Calculated properties

P63/mmc Ti3AlC2(0001) on P42/nmc ZrO2(001); r2SCAN+rVV10; shortest film–substrate distance: 2.07 angstrom; interface dipole Δ: 1.03 eV
Ta2N(10-10) (P-31m) on GaP(110) (F-43m); r2SCAN+rVV10; shortest film–substrate distance: 2.47 angstrom; interface dipole Δ: -0.411 eV